First-principles data

barium palladium silicide BaPd3Si [Imma] by r2SCAN meta-GGA → net magnetic moment 0.00 μB per formula unit
neodymium nickel arsenide Nd2Ni12As7 [P-6] by r2SCAN meta-GGA (remark: 4f moments left out) → total spin moment per formula unit 0.00 μB
As2FeAlSe6 [R3m] by HSE06 hybrid DFT (remark: another spin order may be lower) → total magnetic moment per formula unit 3.23 μB
titanium chromium molybdenum nitride TiCr2MoN4 [Pmm2] by DFT (PBEsol) → magnetic moment 0.18 μB per formula unit
SrBe3O4 [P-62c] by r2SCAN meta-GGA → net moment 0.00 μB/formula unit
InNbCu4 intermetallic [F-43m] by HSE06 hybrid DFT (remark: another spin order may be lower) → net moment per formula unit 1.99 μB
gallium selenide GaSe [P-6m2] by optB86b-vdW → magnetic moment 0.00 μB/formula unit
MnFe5Ni6 intermetallic [Cmmm] by DFT (PBEsol) → total spin moment 18.74 μB/formula unit
CuAsSe [Pnma] by r²SCAN+rVV10 → M_tot per f.u. 0.00 μB
AgAuNi10 [C2/m] by DFT (PBEsol) (remark: another spin order may be lower) → magnetic moment 5.48 μB per formula unit
MnNb2N3 [Cmcm] by r2SCAN meta-GGA → total spin moment 0.00 μB per formula unit
CoAg3 intermetallic [Pm-3m] by AM05 (remark: doubtful; another spin order may be lower) → total magnetic moment per formula unit 1.34 μB